Calculations on V8GaC4 (No. 12) with r²SCAN yield a phonon-limited resistivity at 300 K along the best direction of 67.43 μΩ cm. Calculations on Ti3C2Cl (No. 164) with PBEsol yield a phonon-limited resistivity at 300 K along the best direction of 30.70 μΩ cm, a ratio of the highest to the lowest resistivity by direction of 1.19, a phonon-limited resistivity at 77 K by Ziman's formula of 3.13 μΩ cm, a rise of the phonon-limited resistivity with temperature at 300 K of 0.425 % per K, a Drude lifetime of the electrons at 300 K of 12.1 fs and a plasma energy in PBEsol of 3.53 eV. With PBEsol, we obtain for Ti3GeC2 (No. 194) a phonon-limited resistivity at 300 K along the best direction of 13.92 μΩ cm, a ratio of the highest to the lowest resistivity by direction of 1.39, a phonon-limited resistivity at 77 K by Ziman's formula of 1.50 μΩ cm, a rise of the phonon-limited resistivity with temperature at 300 K of 0.436 % per K, a Drude lifetime of the electrons at 300 K of 19.0 fs and a plasma energy in PBEsol of 4.10 eV.